Computed values

compound; symmetry; functional; E_hull [meV/atom]; cohesive energy Ec [eV atom⁻¹]; density of states at the Fermi energy [per eV per atom]; Sommerfeld constant without mass enhancement [mJ/(mol K²)]; calculated density [g/cc]
V2Cr2Al; C2/m; r2SCAN; 111; 4.06; 0.09; 1.10; 5.61